Q: What does Boltzmann equation in r²SCAN+rVV10, with Ta's mass set to 50.9 give for sulvanite-type Cu3TaSe4 (temperature: 300, mass of: Ta, mass: 50.9)?
A: The mean lattice thermal conductivity at 300 K by the Boltzmann equation in r2SCAN, with one element's mass changed is 5.76 W/(m K), the lattice thermal conductivity in its best direction at 300 K by the Boltzmann equation in r2SCAN, with one element's mass changed is 5.76 W/(m K), the lattice thermal conductivity in its worst direction at 300 K by the Boltzmann equation in r2SCAN, with one element's mass changed is 5.76 W/(m K), the ratio of the best direction's lattice thermal conductivity to the worst's at 300 K by the Boltzmann equation in r2SCAN, with one element's mass changed is 1.00, the mean lattice thermal conductivity with one isotope of each element at 300 K by the Boltzmann equation in r2SCAN, with one element's mass changed is 5.90 W/(m K) and the mean width of the phonons, as a share of their frequency, at 300 K by the Boltzmann equation in r2SCAN, with one element's mass changed is 1.23 %.